Simulation summary

Within r²SCAN, W in dilute solid solution in Hf₆C₂N₃ (space group P3̄1m) is found to have a W solution enthalpy of 1.89 eV, a solution enthalpy ΔH_sol of W at the solid solubility limit of 2.07 eV and a change in crystal volume on incorporating a single tungsten impurity of -5.2 Å^3.